Calculated properties

BLaPdRh₂ (P4/mmm) was studied in r2SCAN, where its mean La Bader volume equals 18.5 Å3, its mean Rh Bader volume equals 17.9 Å3, its mean Pd Bader volume equals 17.3 Å3 and its mean B Bader volume equals 7.3 Å3.
ordered Zr₀.₅Hf₀.₅S₁.₇₅Se₀.₂₅ (Cm) (at a pressure of 4 GPa) was studied in CAM-B3LYP, where its computed electronic band gap equals 3.5 eV.
Within r2SCAN, Cu₂O₅Sr₂ (Pbam) is found to have a formation energy from the elements of -1.8 eV atom⁻¹.
S₃Se₂Sn₃Te (P3m1) was studied in r2SCAN+rVV10, where its lowest zone-center optical phonon frequency (negative if imaginary) equals 17.51 cm^-1.
Within PBEsol+SOC, FePdNi4 (P-3m1) (2 + 2 superlattice) is found to have a density of states within about 0.4 eV of the Fermi energy of 1.331 states/eV per atom, a largest local magnetic moment (spin contribution) of 2.522 μ_B and a maximum magnitude of the site-projected orbital moment of 0.064 μ_B.
Within HSE06, Pt(001) contact on GaN(0001) with N replaced by C at the interface (1.42 × 10¹⁴ atoms per square centimeter) (remark: the cell has a built-in field; an idealized interface; the same calculation in r2SCAN failed its lab check on Si and Ge) is found to have an n-type Schottky barrier Φ_Bn of 2.01 eV and a φ_B,p of 1.19 eV.
AuGe₂Pd (P2₁/m) was studied in r2SCAN, where its 4d-projected electron count per Pd site in the occupied bands equals 9.3, its occupied Pd 4d band center relative to the Fermi level equals -3.72 eV, its 5d-projected electron count per Au site in the occupied bands equals 9.6, its occupied Au 5d band center relative to the Fermi level equals -5.11 eV, its 4s-projected electron count per Ge site in the occupied bands equals 1.6 and its occupied Ge 4s band center relative to the Fermi level equals -8.56 eV.
Ge₅La (Immm) was studied in r2SCAN, where its La-projected mean phonon frequency equals 98 cm^-1 and its Ge-projected mean phonon frequency equals 125 cm^-1.
AuCuHfIn (F4̄3m) was studied in r2SCAN, where its bulk modulus B_0 equals 141 GPa.
AsBrTe (P6₃mc) was studied in PBEsol+D3(BJ) (remark: doubtful), where its electron effective mass equals 0.26 m_e.
A Cl atom occupying an O lattice site in orthorhombic-I zirconium oxide (Pbca) (Wyckoff site 8c, atomic coordinates 0.13, 0.71, 0.37) was studied in r2SCAN with HSE06 band edges (remark: further charges may be stable), where its 0–0 transition energy for hole capture starting from charge state 0 equals 4.77 eV, its E_rel (h⁺ capture at q = 0) equals 0.76 eV, its mean energy of the phonons coupled to hole capture by a centre of charge 0 equals 66 meV, its lower-bound estimate of the Huang–Rhys parameter S for hole trapping in charge state 0 equals 11.6, its classical activation energy for non-radiative capture of a hole by the defect with charge 0 equals 5.30 eV and its photoluminescence peak energy for radiative recombination of a valence-band hole with the defect in charge state 0 equals 4.01 eV.
GeMg₂Rh₂ (P4/mbm) was studied in r2SCAN, where its average volume per atom equals 16 Å³/atom.
Within r2SCAN+rVV10, C₁₈H₂₄Cl₂N₄O₂ (P1̄) is found to have a computed direct band gap of 3.86 eV.
The (1 1 0) surface of ordered CaTe₀.₂Se₀.₈ (I4/m) (top layer a half layer of CaTe, then CaSe) was studied in r2SCAN+rVV10, where its change in distance of the outermost Ca atoms from the slab midplane on relaxation equals -0.20 Å and its change in distance of the outermost Te atoms from the slab midplane on relaxation equals 0.27 Å.
Au₃Bi₂Mg₈ (Cmmm) was studied in r2SCAN, where its formation energy from the elements equals -0.4 eV atom⁻¹.
Within r2SCAN+rVV10, CrInSe₃ (Cmc2₁) is found to have a Pugh's ratio B/G of 2.07, a longitudinal speed of sound of 3.41 km/s, a transverse wave speed c_T of 1.85 km/s, an average elastic wave velocity v_m of 2.06 km/s, a Debye temperature of 213 K and a glass limit of κ_lat of 0.48 W/(m·K).
TaWMo2N4 (Pmm2) was studied in PBEsol, where its density of states within about 0.2 eV of the Fermi energy equals 0.469 states/eV per atom, its G_H equals 202.7 GPa, its VRH-averaged elastic modulus E equals 515.7 GPa, its ν_H equals 0.272, its polycrystalline longitudinal sound velocity equals 7.180 km/s and its polycrystalline transverse sound velocity equals 4.017 km/s.
Within r2SCAN+rVV10, Br₅ClCs₂Re (I4mm) is found to have a site-averaged Re spin moment (incl. induced contributions) of 3 μ_B.
Within r2SCAN, CCa₁₀O₂₇P₆ (P1) is found to have an electron effective mass of 0.66 m_e.
Au₂K₂SnTe₄ (C222) was studied in r2SCAN, where its formation energy from the elements equals -0.5 eV atom⁻¹.
BaO3 (Aea2) was studied in r2SCAN, where its square root of the per-axis mean-square displacement (MSD) of Ba at 298 K equals 0.113 Å and its square root of the per-axis mean-square displacement (MSD) of O at 298 K equals 0.139 Å.
Within HSE06, an Y atom occupying a Ti lattice site adjacent to an Al atom occupying a Ti lattice site in anatase titania (I4₁/amd) (remark: shallow levels aren't counted) is found to have a min. stable charge state of -2 e.
Within r2SCAN, Al₃MoTi₆ (P2₁/m) is found to have an average Ti Bader charge of 0.80 e, an average Mo Bader charge of -1.77 e and an average Al Bader charge of -1.02 e.
Within r2SCAN, Sr3PdAl3Si2 (P-62m) is found to have a strontium 4d density of states at the Fermi energy per eV per strontium atom of 0.32, a palladium 4d density of states at the Fermi energy per eV per palladium atom of 0.13, an aluminum 3p density of states at the Fermi energy per eV per aluminum atom of 0.45 and a silicon 3p density of states at the Fermi energy per eV per silicon atom of 0.35.